{"formula": "Y8InSe4", "sg": "#87", "xc": "r2SCAN+rVV10", "absorption of a small sphere in water (400 to 700 nm) [μm²/μm³]": 24, "absorption of a small sphere in water (700 to 1350 nm) [μm²/μm³]": 7.9}
{"formula": "CaLaAu3", "sg": "#63", "xc": "r²SCAN", "absorption of a small sphere in water (400 to 700 nm) [μm²/μm³]": 33, "absorption of a small sphere in water (700 to 1350 nm) [μm²/μm³]": 6.2}
{"formula": "SrPd2Si2", "sg": "#129", "xc": "r²SCAN", "absorption of a small sphere in water (400 to 700 nm) [μm²/μm³]": 39, "absorption of a small sphere in water (700 to 1350 nm) [μm²/μm³]": 4.1}
{"formula": "PdAuAl2", "sg": "#123", "xc": "r²SCAN", "absorption of a small sphere in water (400 to 700 nm) [μm²/μm³]": 15, "absorption of a small sphere in water (700 to 1350 nm) [μm²/μm³]": 5.6}
{"formula": "Pd6SnTeS", "sg": "#107", "xc": "r²SCAN", "absorption of a small sphere in water (400 to 700 nm) [μm²/μm³]": 22, "absorption of a small sphere in water (700 to 1350 nm) [μm²/μm³]": 4.2}
{"formula": "Sr3Pt2Au2Ge4", "sg": "#71", "xc": "r²SCAN", "absorption of a small sphere in water (400 to 700 nm) [μm²/μm³]": 24, "absorption of a small sphere in water (700 to 1350 nm) [μm²/μm³]": 10}
{"formula": "Ca3MgAg8", "sg": "#160", "xc": "r²SCAN", "absorption of a small sphere in water (400 to 700 nm) [μm²/μm³]": 42, "absorption of a small sphere in water (700 to 1350 nm) [μm²/μm³]": 2.2}
{"formula": "SrAg3S3", "sg": "#148", "xc": "r²SCAN", "absorption of a small sphere in water (400 to 700 nm) [μm²/μm³]": 1.6, "absorption of a small sphere in water (700 to 1350 nm) [μm²/μm³]": 18}